Calculated properties

K3Cr(AsO4)2 (space group P-3m1) by r²SCAN+U shifted to the HSE06 gap → onset of direct absorption at 1 per μm 4.68 eV, calculated onset above band gap 0.40 eV, onset of direct absorption at 10 per μm 4.94 eV, direct absorption at 589 nm 0.00 per μm, efficiency of an ideal solar cell 0.5 μm thick by direct absorption 0.0 %
NaPaGeO5 (space group C2/c) by r²SCAN shifted to the HSE06 gap → onset of direct absorption at 1 per μm 5.77 eV, calculated onset above band gap 0.43 eV, onset of direct absorption at 10 per μm 6.03 eV, direct absorption at 589 nm 0.00 per μm, efficiency of an ideal solar cell 0.5 μm thick by direct absorption 0.0 %